DFT results

r2SCAN predicts that orthorhombic CuMo2Pd (Pmm2, orthorhombic) has a conventional cell volume (4 atoms) of 57.44 Å³.
MS-B86bl gives tetragonal CoGe3Lu (I4mm, tetragonal) a cell volume of 169.4 Å³, a number of formula units Z of 2 and a volume per atom of 16.94 Å³.